When potassium palladium phosphide (K$_2$PdP$_2$) (Cmcm) is calculated with HSE06 + spin-orbit coupling, the undoped conductivity over relaxation time (900 K) is 0.00050 ×10¹⁸ per Ω m s.

We ran r2SCAN + spin-orbit coupling on beta-As$_2$Te$_3$ (remark: The undoped crystal's own electrons and holes change the coefficient by 10 μV/K or more up to 10¹⁸ per cm³ at 300 K, up to 10¹⁹ at 600 K and up to 10²⁰ at 900 K, and the second set's often at heavier doping and lower temperature too. Those values, of which some even have their sign reversed, hang on the gap, and on giving electrons and holes the same relaxation time. r2SCAN usually makes a gap too narrow. HSE06 gives these bands a gap of 0.38 eV) and found that its undoped conductivity over relaxation time (300 K) is 0.059 ×10¹⁸ per Ω m s, its undoped conductivity over relaxation time (600 K) is 1.4 ×10¹⁸ per Ω m s and its undoped conductivity over relaxation time (900 K) is 5.3 ×10¹⁸ per Ω m s.

We ran r2SCAN + spin-orbit coupling on Sb$_2$Se$_3$ (C2/m) (remark: The undoped crystal's own electrons and holes change the coefficient by 10 μV/K or more up to 10¹⁸ per cm³ at 600 K and up to 10¹⁹ at 900 K, and the second set's often at heavier doping and lower temperature too. Those values, of which some even have their sign reversed, hang on the gap, and on giving electrons and holes the same relaxation time. r2SCAN usually makes a gap too narrow. HSE06 gives these bands a gap of 0.75 eV) and found that its undoped conductivity over relaxation time (third, 300 K) is 2.5e-05 ×10¹⁸ per Ω m s, its undoped conductivity over relaxation time (third, 600 K) is 0.023 ×10¹⁸ per Ω m s and its undoped conductivity over relaxation time (third, 900 K) is 0.28 ×10¹⁸ per Ω m s.

When ordered Ba$_{0.5}$Ca$_{0.5}$As (P$\bar{6}$2m) is calculated with HSE06 + spin-orbit coupling, the undoped conductivity over relaxation time (a, 300 K) is 8.6e-05 ×10¹⁸ per Ω m s, the undoped conductivity over relaxation time (a, 600 K) is 0.021 ×10¹⁸ per Ω m s, the undoped conductivity over relaxation time (a, 900 K) is 0.16 ×10¹⁸ per Ω m s, the undoped conductivity over relaxation time (c, 300 K) is 0.00067 ×10¹⁸ per Ω m s, the undoped conductivity over relaxation time (c, 600 K) is 0.20 ×10¹⁸ per Ω m s and the undoped conductivity over relaxation time (c, 900 K) is 1.8 ×10¹⁸ per Ω m s.

When AgGe$_2$As$_3$ (Cc) is calculated with HSE06 + spin-orbit coupling, the undoped conductivity over relaxation time (best conducting, 300 K) is 8.4 ×10¹⁸ per Ω m s, the undoped conductivity over relaxation time (best conducting, 600 K) is 13 ×10¹⁸ per Ω m s, the undoped conductivity over relaxation time (best conducting, 900 K) is 20 ×10¹⁸ per Ω m s, the undoped conductivity over relaxation time (second, 300 K) is 3.8 ×10¹⁸ per Ω m s, the undoped conductivity over relaxation time (second, 600 K) is 5.8 ×10¹⁸ per Ω m s and the undoped conductivity over relaxation time (second, 900 K) is 8.9 ×10¹⁸ per Ω m s.

When Ba3SrCa2Te6 (C2/m) is calculated with r2SCAN + spin-orbit coupling, the undoped conductivity over relaxation time (best conducting, 900 K) is 0.00034 ×10¹⁸ per Ω m s, the undoped conductivity over relaxation time (second, 900 K) is 0.00034 ×10¹⁸ per Ω m s and the undoped conductivity over relaxation time (third, 900 K) is 0.00033 ×10¹⁸ per Ω m s.

We ran r2SCAN + spin-orbit coupling on the Hf-Ni compound HfNi$_3$ (R$\bar{3}$m) (remark: The undoped crystal's own electrons and holes change the coefficient by 10 μV/K or more up to 10²¹ per cm³ at 300 K, up to 10²¹ at 600 K and up to 10²¹ at 900 K, and the second set's often at heavier doping and lower temperature too. Those values, of which some even have their sign reversed, hang on the overlap, and on giving electrons and holes the same relaxation time. HSE06 gives these bands no gap) and found that its undoped conductivity over relaxation time (300 K) is 89 ×10¹⁸ per Ω m s, its undoped conductivity over relaxation time (600 K) is 90 ×10¹⁸ per Ω m s and its undoped conductivity over relaxation time (900 K) is 94 ×10¹⁸ per Ω m s.

When sodium gold antimonide (Na$_2$AuSb) (Cmcm) is calculated with HSE06 + spin-orbit coupling, the undoped conductivity over relaxation time (a, 300 K) is 3.1e-05 ×10¹⁸ per Ω m s, the undoped conductivity over relaxation time (a, 600 K) is 0.015 ×10¹⁸ per Ω m s, the undoped conductivity over relaxation time (a, 900 K) is 0.15 ×10¹⁸ per Ω m s, the undoped conductivity over relaxation time (b, 300 K) is 1.4e-05 ×10¹⁸ per Ω m s, the undoped conductivity over relaxation time (b, 600 K) is 0.010 ×10¹⁸ per Ω m s and the undoped conductivity over relaxation time (b, 900 K) is 0.15 ×10¹⁸ per Ω m s.

When SrAg2O4 (I41/a) is calculated with r2SCAN + spin-orbit coupling (remark: The undoped crystal's own electrons and holes change the coefficient by 10 μV/K or more up to 10¹⁹ per cm³ at 900 K, and the second set's often at heavier doping and lower temperature too. Those values hang on the gap, and on giving electrons and holes the same relaxation time. r2SCAN usually makes a gap too narrow. HSE06 gives these bands a gap of 2.47 eV; The holes are so heavy that they may hop rather than move in bands, which the calculation assumes), the undoped conductivity over relaxation time (900 K) is 0.0051 ×10¹⁸ per Ω m s.

When ordered Mg$_{0.5}$Hg$_{0.5}$S (Cm) is calculated with r2SCAN + spin-orbit coupling, the undoped conductivity over relaxation time (900 K) is 0.00072 ×10¹⁸ per Ω m s.

We ran HSE06 + spin-orbit coupling on BiAuOS (C2/m) and found that its undoped conductivity over relaxation time (third, 300 K) is 0.20 ×10¹⁸ per Ω m s, its undoped conductivity over relaxation time (third, 600 K) is 0.75 ×10¹⁸ per Ω m s and its undoped conductivity over relaxation time (third, 900 K) is 1.5 ×10¹⁸ per Ω m s.

When silver scandium zirconium sulfide (Ag$_3$Sc$_3$ZrS$_8$) (R$\bar{3}$m) is calculated with r2SCAN + spin-orbit coupling, the undoped conductivity over relaxation time (a, 900 K) is 0.0030 ×10¹⁸ per Ω m s and the undoped conductivity over relaxation time (c, 900 K) is 0.0022 ×10¹⁸ per Ω m s.

We ran r2SCAN + spin-orbit coupling on SiTe$_2$ (I$\bar{4}$2d) (remark: The undoped crystal's own electrons and holes change the coefficient by 10 μV/K or more up to 10¹⁸ per cm³ at 900 K, and the second set's often at heavier doping and lower temperature too. Those values hang on the gap, and on giving electrons and holes the same relaxation time. r2SCAN usually makes a gap too narrow. HSE06 gives these bands a gap of 1.35 eV) and found that its undoped conductivity over relaxation time (600 K) is 0.00019 ×10¹⁸ per Ω m s and its undoped conductivity over relaxation time (900 K) is 0.010 ×10¹⁸ per Ω m s.

We ran r2SCAN + spin-orbit coupling on cubic RuTe$_2$ (remark: The undoped crystal's own electrons and holes change the coefficient by 10 μV/K or more up to 10¹⁸ per cm³ at 300 K, up to 10²⁰ at 600 K and up to 10²¹ at 900 K, and the second set's often at heavier doping and lower temperature too. Those values, of which some even have their sign reversed, hang on the gap, and on giving electrons and holes the same relaxation time. r2SCAN usually makes a gap too narrow. HSE06 gives these bands a gap of 0.72 eV) and found that its undoped conductivity over relaxation time (300 K) is 0.026 ×10¹⁸ per Ω m s, its undoped conductivity over relaxation time (600 K) is 0.93 ×10¹⁸ per Ω m s and its undoped conductivity over relaxation time (900 K) is 3.3 ×10¹⁸ per Ω m s.

We ran r2SCAN + spin-orbit coupling on 1T-HfS$_2$ (remark: The undoped crystal's own electrons and holes change the coefficient by 10 μV/K or more up to 10¹⁸ per cm³ at 900 K, and the second set's often at heavier doping and lower temperature too. Those values hang on the gap, and on giving electrons and holes the same relaxation time. r2SCAN usually makes a gap too narrow. HSE06 gives these bands a gap of 1.84 eV) and found that its undoped conductivity over relaxation time (600 K) is 4.4e-05 ×10¹⁸ per Ω m s and its undoped conductivity over relaxation time (900 K) is 0.0059 ×10¹⁸ per Ω m s.

When Sr$_2$SnTe$_2$S$_2$ (P2$_1$/m) is calculated with r2SCAN + spin-orbit coupling (remark: The undoped crystal's own electrons and holes change the coefficient by 10 μV/K or more up to 10¹⁸ per cm³ at 600 K and up to 10¹⁹ at 900 K, and the second set's often at heavier doping and lower temperature too. Those values, of which some even have their sign reversed, hang on the gap, and on giving electrons and holes the same relaxation time. r2SCAN usually makes a gap too narrow. HSE06 gives these bands a gap of 0.87 eV), the undoped conductivity over relaxation time (best conducting, 300 K) is 0.00012 ×10¹⁸ per Ω m s, the undoped conductivity over relaxation time (best conducting, 600 K) is 0.055 ×10¹⁸ per Ω m s, the undoped conductivity over relaxation time (best conducting, 900 K) is 0.57 ×10¹⁸ per Ω m s, the undoped conductivity over relaxation time (second, 300 K) is 5.4e-05 ×10¹⁸ per Ω m s, the undoped conductivity over relaxation time (second, 600 K) is 0.023 ×10¹⁸ per Ω m s and the undoped conductivity over relaxation time (second, 900 K) is 0.22 ×10¹⁸ per Ω m s.